Calculated properties

[HSE06 hybrid DFT] amorphous Y2O3, S on O's site, mean over sites (remark: this method failed its lab check; a learned potential made the glass; only 1 of 5 sites gave a value): Anderson effective correlation energy U for the 0 charge state = 3.68 eV
[HSE06 hybrid DFT] amorphous SiO2, Os on Si's site, mean over sites (remark: this method failed its lab check; a learned potential made the glass; HSE06 spreads holes too much in silica): Anderson effective correlation energy U for the +1 charge state = 2.12 eV, Anderson effective correlation energy U for the 0 charge state = 1.77 eV, Anderson effective correlation energy U for the -1 charge state = 2.58 eV
[HSE06 hybrid DFT] amorphous Hf2Si2O5N2, interstitial Cl, mean over sites (remark: this method failed its lab check in oxides; a learned potential made the glass): Anderson effective correlation energy U for the 0 charge state = -0.36 eV